First-principles data

crystal, space group, case, theory, result
tetragonal CuHoSb2, "P4/nmm, no. 129", -, r2SCAN, superconducting temperature at other mu star without 4f moments (0.10) 0.48 K; superconducting temperature at other mu star without 4f moments (0.16) 0.00 K
PdAgO3, Cmmm, "neutral Pd-on-Ag antisite (8-fold site), 30-atom cell", HSEsol, density of states within about 0.4 eV of the Fermi level 0.239 states/eV per atom
monoclinic CdMgRbCsSb2, "Pm, no. 6", 2 + 2 superlattice, PBEsol, shear modulus (Hill average) 11.72 GPa; Young's modulus (Hill average) 29.37 GPa; Poisson's ratio (Hill average) 0.253; longitudinal speed of sound in a polycrystal 2.713 km/s; transverse speed of sound in a polycrystal 1.559 km/s; elastic Debye temperature 158.6 K
Sc2Te3, P21/m, "(10-1) surface, ending in Te over Te and Sc, from the bulk band edges", HSE06, surface electron affinity 4.42 eV
rhombohedral Al3Rh4Hf, "R-3m, no. 166", -, r2SCAN, states at the Fermi level per eV per atom of its element (Hf 5d) 0.44; states at the Fermi level per eV per atom of its element (Rh 4d) 0.58; states at the Fermi level per eV per atom of its element (Al 3p) 0.25
orthorhombic Sn4NiY2, "Amm2, no. 38", -, r2SCAN, permittivity at 633 nm (ε1) 0.98; permittivity at 633 nm (ε2) 24
orthorhombic Nd2LiRbS4, "Cmcm, no. 63", -, r2SCAN+rVV10, mean electron mass 0.58 m_e
FrTaSiS5, P-1, -, r2SCAN+rVV10 shifted to the HSE06 gap, refractive index at 589 nm (at 35° from b) 2.61; refractive index at 589 nm (at 16° from c) 2.75; refractive index at 589 nm (at 13° from a) 3.80
tetragonal CuSmP2, "I4/mmm, no. 139", electrons as charge carriers, HSE06, Seebeck coefficient at 600 K (doping 1e+18 per cm³) -3 μV/K; Seebeck coefficient at 600 K (doping 1e+19 per cm³) -3 μV/K; Seebeck coefficient at 600 K (doping 1e+20 per cm³) -2 μV/K; Seebeck coefficient at 600 K (doping 1e+21 per cm³) 3 μV/K
RhOF, Pmmn, -, r2SCAN+rVV10, mean electron mass 0.44 m_e
LaIr6Si4, P-6m2, -, r2SCAN, plasma frequency 2.63 eV; rms Fermi velocity 3.70 ×10⁵ m/s; resistivity times mean free path 30.1 ×10⁻¹⁶ Ω m²; lowest plasma frequency 2.33 eV; highest plasma frequency 3.16 eV; resistivity times mean free path along best axis 24.0 ×10⁻¹⁶ Ω m²
monoclinic InRb2SbTe4, "P2/m, no. 10", -, PBEsol, theoretical band gap 0.26 eV